Computed values

C20H24N4O6 (P-1, No. 2); r2SCAN+rVV10; formation energy: -0.30 eV/atom